Formula	Space group	Functional	Valence-band separation Ev1 − Ev2 [eV]
Y2CeCaN4	P2/m, No. 10	r2SCAN meta-GGA	0.00
BaLaON	R3m	r2SCAN meta-GGA	0.10
Cs2B12Cl12	Fm-3	r2SCAN+rVV10	0.00
HfCa6O8	Fm-3m, No. 225	r2SCAN meta-GGA	0.00
InRbIBr	P4/mmm, No. 123	r2SCAN+rVV10	1.96
PaCuBaS4	P2_1/m, No. 11	r2SCAN meta-GGA	0.07
Zr2Ac2O7	Fd-3m, No. 227	r2SCAN meta-GGA	0.00
Zn3MgCsP3	Pmm2, No. 25	r2SCAN meta-GGA	0.00
Sn2IrCoZr2Li2	P-4m2, No. 115	r2SCAN meta-GGA	0.02
CdAu2F12	C2/c	r2SCAN meta-GGA	0.00
C30H18N4O6	P1, No. 1	r2SCAN+rVV10	0.14
K6H3ClF2	C2/m	r2SCAN meta-GGA	0.00
PbSrK2O4	P2/m, No. 10	r2SCAN meta-GGA	0.00
C17H16OS	P-1, No. 2	r2SCAN+rVV10	0.03
NaLiSn2Br6	R3	r2SCAN+rVV10	0.60
monoclinic Ti2Nd2O7	P2_1, No. 4	r2SCAN meta-GGA	0.00
C3H6O2	Pnma, No. 62	r2SCAN+rVV10	0.00
C5H12CuIN2S	P-1	r2SCAN+rVV10	0.02
tetragonal BaC2	-	r2SCAN meta-GGA	0.82
Mo2WTe2Se4	P3m1, No. 156	r2SCAN+rVV10	0.78
C17H12O3S	P2_1, No. 4	r2SCAN+rVV10	0.01
PbScO(AsO4)	C2/c	r2SCAN meta-GGA	0.33
Na4GaCl5	C2/m	r2SCAN meta-GGA	1.58
AcLaCs2O4	P2/m, No. 10	r2SCAN meta-GGA	0.00
AgLi2IBr2	Cmc2_1, No. 36	r2SCAN+rVV10	0.00
YScCS	P63mc	r2SCAN meta-GGA	0.00
RbC10	Im-3, No. 204	r2SCAN meta-GGA	0.00
KLuSe2O8	R-3, No. 148	r2SCAN meta-GGA	0.00
NdPrLa2O4Se3	Amm2, No. 38	r2SCAN meta-GGA	0.00
HfZnO3	R-3c, No. 167	r2SCAN meta-GGA	0.00
Tb3SmCs4Se8	R-3m, No. 166	r2SCAN+rVV10	0.00
C7H11N3O4	P21	r2SCAN+rVV10	0.00